Computed values

At the DFT (r2SCAN) level, Sc3Cu (Pm-3m) shows a volume of the unit cell (4 atoms) of 81.70 Å³ and a volume per atom of 20.42 Å³.

According to PET-OMat-S (machine-learned potential), MnTi2SnO6 (R3) has a unit cell volume (hexagonal axes, Z = 3) of 358.1 Å³.